DFT results

RbCsSeF6 (space group P3m1) was studied in OFR2, where its cell volume V equals 155.7 Å³, its number of formula units Z equals 1 and its volume per atom equals 17.30 Å³. Within hybrid DFT (HSE06), Al5Ir2Nb (space group I4/mmm) is found to have a volume of the unit cell (Z = 2) of 237.4 Å³. Within GFN1-xTB (tight binding), In2GaAlN4 (space group Cm) is found to have a volume of the conventional unit cell of 236.7 Å³ and a number of formula units Z of 2. Ga2PdSr (space group R-3m) was studied in DFT (r2SCAN), where its unit cell volume (hexagonal axes, Z = 3) equals 271.1 Å³. Within DFT-PBEsol, Sr2TiSnO6 (space group P4/mmm) is found to have a volume of the unit cell of 125.9 Å³ and a number of atoms in the cell of 10. Within DFT (r2SCAN), Cu2MnAlO4 (space group P-3m1) is found to have a conventional cell volume (Z = 1) of 84.78 Å³ and a volume per atom of 10.60 Å³. Within r2SCAN+D3(BJ), SnNbS2Se2 (space group C2/m) is found to have a unit cell volume (12 atoms) of 282.4 Å³ and a volume per atom of 23.53 Å³. AlY3GeO8 (space group Cm) was studied in MACE-MPA-0+D3(BJ) (machine-learned potential), where its volume of the conventional unit cell equals 340.7 Å³ and its number of atoms in the cell equals 26. Within r2SCAN+rVV10, Au5Cs3Te4 (space group C2/m) is found to have a unit cell volume (Z = 2) of 896.9 Å³ and a volume per atom of 37.37 Å³. Within GFN1-xTB (tight binding), PbGe2Si5 (space group Pmm2) is found to have a unit cell volume (8 atoms) of 198.0 Å³ and a volume per atom of 24.76 Å³. Within DFT (r2SCAN), Au5Mg2P2 (space group P4/mmm) is found to have a cell volume V (9 atoms) of 160.0 Å³ and a volume per atom of 17.78 Å³. Within DFT (r2SCAN), SnLiS2 (space group R-3m) is found to have a conventional cell volume (hexagonal axes) of 233.4 Å³ and a number of formula units Z of 3.